Computed values

Calculations on intermetallic ScAlRu2 in Fm-3m, cubic with PBEsol+DMFT yield an electronic specific heat coefficient of 11.680 mJ/(mol K²).
With r2SCAN meta-GGA, we obtain for CmRuCu in Imma, orthorhombic an energy above the ground-state hull of 0.0 meV per atom, a cohesive energy Ec of 4.88 eV/atom, a DOS(EF) of 0.67 per eV per atom, a Sommerfeld parameter γ from the bare DOS at EF of 1.90 ×10⁻⁴ k_B/K per atom, a theoretical density of 13.26 g/cc and a total moment μ_tot of 0.00 μB per formula unit.
Calculations on barium palladium zirconium oxide (Ba2PdZrO6) in Fm-3m, cubic with r2SCAN meta-GGA yield a CV at 50 K of 36 J/(mol K), a CV at 100 K of 96 J/(mol K), a CV at 200 K of 169 J/(mol K), a CV at 298 K of 203 J/(mol K), a CV at 600 K of 235 J/(mol K) and a CV at 1000 K of 244 J/(mol K).
With r2SCAN meta-GGA, we obtain for intermetallic LaAu2Zn6 in P4/mmm, tetragonal an energy above the ground-state hull of 67 meV per atom, a cohesive energy Ec of 2.53 eV/atom, a DOS(EF) of 0.31 per eV per atom, a Sommerfeld parameter γ from the bare DOS at EF of 6.66 mJ/(mol K²), a theoretical density of 9.56 g/cc and a formation energy per atom including spin-orbit coupling of -0.364 eV/atom.
With r2SCAN meta-GGA, we obtain for BaAuZnGe2 in I-4m2 an energy above the ground-state hull of 25 meV per atom, a cohesive energy Ec of 3.43 eV/atom, a DOS(EF) of 0.29 per eV per atom, a Sommerfeld parameter γ from the bare DOS at EF of 3.45 mJ/(mol K²), a theoretical density of 8.17 g/cc and a formation energy per atom including spin-orbit coupling of -0.497 eV/atom.
Calculations on hafnium platinum aluminum silicide (Hf3PtAl3Si2) in P-62m, hexagonal with r2SCAN meta-GGA yield an energy above the ground-state hull of 98 meV per atom, a cohesive energy Ec of 5.74 eV/atom, a DOS(EF) of 0.71 per eV per atom, a Sommerfeld parameter γ from the bare DOS at EF of 14.94 mJ/(mol K²), a theoretical density of 9.62 g/cc and a formation energy per atom including spin-orbit coupling of -0.756 eV/atom.
Calculations on S4 Se2 Ta1 V2 in P3m1, trigonal with r2SCAN+rVV10 yield an energy above the ground-state hull of 114 meV per atom, a cohesive energy Ec of 4.95 eV/atom, a DOS(EF) of 0.20 per eV per atom, a Sommerfeld parameter γ from the bare DOS at EF of 4.23 mJ/(mol K²), a theoretical density of 5.29 g/cc and a formation energy per atom including spin-orbit coupling of -0.960 eV/atom.
With PBEsol+DMFT, we obtain for intermetallic CoNi in Pmma, orthorhombic (pressurized to 10 GPa) an electronic specific heat coefficient of 41.24 mJ/(mol K²).
Calculations on intermetallic Ta2Nb3Mo2 in C2/m, monoclinic with r2SCAN meta-GGA yield an energy above the ground-state hull of 27 meV per atom, a cohesive energy Ec of 6.73 eV/atom, a DOS(EF) of 0.91 per eV per atom, a Sommerfeld parameter γ from the bare DOS at EF of 15.05 mJ/(mol K²), a theoretical density of 11.44 g/cc and a formation energy per atom including spin-orbit coupling of -0.091 eV/atom.
Calculations on GaAl4As2P3 in I-4m2 with r2SCAN meta-GGA yield a lowest Γ-point phonon frequency excluding acoustic modes (imaginary reported as negative) of 70.54 1/cm, an average linear thermal expansion coefficient at room temperature of 3.626 ppm/°C, a macroscopic Grüneisen parameter at room temperature of 0.554, an isobaric heat capacity at room temperature of 213.5 J/(mol K) and a S_298.15 of 244.8 J/(mol K).
With r2SCAN meta-GGA, we obtain for intermetallic Nb14VPt in P4/mmm, tetragonal an energy above the ground-state hull of 9 meV per atom, a cohesive energy Ec of 6.40 eV/atom, a DOS(EF) of 0.89 per eV per atom, a Sommerfeld parameter γ from the bare DOS at EF of 33.4 mJ/(mol K²), a theoretical density of 9.17 g/cc and a formation energy per atom including spin-orbit coupling of -0.124 eV/atom.
Calculations on potassium copper selenide (KCuSe) in P6_3/mmc, hexagonal with r2SCAN meta-GGA yield a S_vib(50 K) of 15.6 J/(mol K), a S_vib(100 K) of 46.5 J/(mol K), a S_vib(200 K) of 90.9 J/(mol K), a S_vib(298 K) of 119.1 J/(mol K), a S_vib(600 K) of 170.4 J/(mol K) and a S_vib(1000 K) of 208.5 J/(mol K).
With r2SCAN+rVV10, we obtain for La2MgGaSe5 in Cmc21 an energy above the ground-state hull of 96 meV per atom, a cohesive energy Ec of 4.67 eV/atom, a DOS(EF) of 0.22 per eV per atom, a Sommerfeld parameter γ from the bare DOS at EF of 4.68 mJ/(mol K²) and a theoretical density of 5.77 g/cc.
Calculations on As1 S3 Sc1 in P2_1/m, monoclinic with r2SCAN+rVV10, harmonic, at constant volume yield a harmonic phonon specific heat Cph at 298 K using the r2SCAN functional of 113.0 J/(mol K).
Calculations on Mn2Te3 in P21/m with r2SCAN meta-GGA yield an energy above the ground-state hull of 38 meV per atom, a cohesive energy Ec of 3.10 eV/atom, a DOS(EF) of 0.42 per eV per atom, a Sommerfeld parameter γ from the bare DOS at EF of 4.90 mJ/(mol K²), a theoretical density of 6.12 g/cc and a formation energy per atom including spin-orbit coupling of -0.446 eV/atom.
Calculations on CsCl-type PdCu with DFT (PBEsol) yield an average linear thermal expansion coefficient at room temperature of 12.12 ppm/°C, a macroscopic Grüneisen parameter at room temperature of 2.178, an isobaric heat capacity at room temperature of 49.32 J/(mol K) and a S_298.15 of 69.02 J/(mol K).
Calculations on amorphous Si70Ca24Al6 oxynitride with 68% N with r2SCAN+rVV10 (remark: a learned potential made the glass) yield a vibrational contribution to the entropy at room temperature of 1.59 k_B per atom and a zero point energy EZP of 98.9 meV per atom.
Calculations on bismuth chromium oxide (BiCrO4) in P2/c, monoclinic with r2SCAN+U+rVV10 yield an energy above the ground-state hull of 59 meV per atom, a DOS(EF) of 0.06 per eV per atom, a Sommerfeld parameter γ from the bare DOS at EF of 0.84 mJ/(mol K²), a theoretical density of 6.24 g/cc and a formation energy per atom including spin-orbit coupling of -1.545 eV/atom.
With r2SCAN, quasi-harmonic to first order, at constant pressure, with the electrons' part, if any, we obtain for Ca6ZrO8 in Fm-3m a r2SCAN isobaric heat capacity at room temperature of 314 J/(mol K).
Calculations on NASICON-type Li3Fe2(PO4)3 with r2SCAN+U yield a CV at 50 K of 34 J/(mol K), a CV at 100 K of 118 J/(mol K), a CV at 200 K of 250 J/(mol K), a CV at 298 K of 328 J/(mol K), a CV at 600 K of 434 J/(mol K) and a CV at 1000 K of 472 J/(mol K).
With PBEsol+DMFT, we obtain for intermetallic Sr2RuGa in R3m, rhombohedral an electronic specific heat coefficient of 10.948 mJ/(mol K²).
With r2SCAN meta-GGA, we obtain for C1 N1 Se2 Y4 in P2/m, monoclinic an energy above the ground-state hull of 29 meV per atom, a cohesive energy Ec of 5.94 eV/atom, a DOS(EF) of 0.25 per eV per atom, a Sommerfeld parameter γ from the bare DOS at EF of 4.80 mJ/(mol K²) and a theoretical density of 5.75 g/cc.
With r2SCAN+rVV10, we obtain for r-BS in R-3m, rhombohedral a S_vib(50 K) of 0.6 J/(mol K), a S_vib(100 K) of 3.6 J/(mol K), a S_vib(200 K) of 13.6 J/(mol K), a S_vib(298 K) of 24.2 J/(mol K), a S_vib(600 K) of 50.8 J/(mol K) and a S_vib(1000 K) of 74.2 J/(mol K).
Calculations on intermetallic Ca2Pd2Ag3 in C2/m, monoclinic with r2SCAN meta-GGA yield an energy above the ground-state hull of 43 meV per atom, a cohesive energy Ec of 3.40 eV/atom, a DOS(EF) of 0.32 per eV per atom, a Sommerfeld parameter γ from the bare DOS at EF of 5.25 mJ/(mol K²) and a theoretical density of 7.06 g/cc.
Calculations on Cr4TiTe8 in P-3m1 with r2SCAN+rVV10 yield an energy above the ground-state hull of 15 meV per atom, a cohesive energy Ec of 3.60 eV/atom, a DOS(EF) of 0.21 per eV per atom, a Sommerfeld parameter γ from the bare DOS at EF of 6.2 mJ/(mol K²), a theoretical density of 6.42 g/cc and a formation energy per atom including spin-orbit coupling of -0.523 eV/atom.
Calculations on iron nickel boride (Fe2NiB) in Pnma, orthorhombic with r2SCAN meta-GGA yield an energy above the ground-state hull of 72 meV per atom, a cohesive energy Ec of 5.19 eV/atom, a DOS(EF) of 0.50 per eV per atom, a Sommerfeld parameter γ from the bare DOS at EF of 4.68 mJ/(mol K²) and a theoretical density of 7.70 g/cc.
With r2SCAN meta-GGA, we obtain for Sc2MoO6 in P42/mnm a S_vib(50 K) of 7.2 J/(mol K), a S_vib(100 K) of 32.4 J/(mol K), a S_vib(200 K) of 99.0 J/(mol K), a S_vib(298 K) of 159.3 J/(mol K), a S_vib(600 K) of 293.4 J/(mol K) and a S_vib(1000 K) of 402.3 J/(mol K).
Calculations on intermetallic CaPd2Ga in R-3m, rhombohedral with r2SCAN meta-GGA yield an energy above the ground-state hull of 82 meV per atom, a cohesive energy Ec of 4.01 eV/atom, a DOS(EF) of 0.44 per eV per atom, a Sommerfeld parameter γ from the bare DOS at EF of 4.12 mJ/(mol K²) and a theoretical density of 6.75 g/cc.
With r2SCAN+rVV10, we obtain for rubidium potassium palladium phosphide (RbK3Pd2P2) in Pm, monoclinic an energy above the ground-state hull of 4 meV per atom, a cohesive energy Ec of 2.91 eV/atom, a DOS(EF) of 0.28 per eV per atom, a Sommerfeld parameter γ from the bare DOS at EF of 5.36 mJ/(mol K²) and a theoretical density of 3.74 g/cc.
With r2SCAN meta-GGA, we obtain for yttrium nickel boride (Y3NiB7) in Cmcm, orthorhombic an energy above the ground-state hull of 95 meV per atom, a cohesive energy Ec of 6.04 eV/atom, a DOS(EF) of 0.34 per eV per atom, a Sommerfeld parameter γ from the bare DOS at EF of 8.9 mJ/(mol K²) and a theoretical density of 5.27 g/cc.
Calculations on V5FeRu6 in Cmmm with r2SCAN meta-GGA yield an energy above the ground-state hull of 14 meV per atom, a cohesive energy Ec of 5.76 eV/atom, a DOS(EF) of 0.89 per eV per atom, a Sommerfeld parameter γ from the bare DOS at EF of 25.1 mJ/(mol K²) and a theoretical density of 9.50 g/cc.
With r2SCAN meta-GGA, we obtain for Sc2Pd4InSn in R-3m an energy above the ground-state hull of 0.0 meV per atom, a cohesive energy Ec of 4.65 eV/atom, a DOS(EF) of 0.47 per eV per atom, a Sommerfeld parameter γ from the bare DOS at EF of 8.80 mJ/(mol K²), a theoretical density of 8.92 g/cc and a formation energy per atom including spin-orbit coupling of -0.884 eV/atom.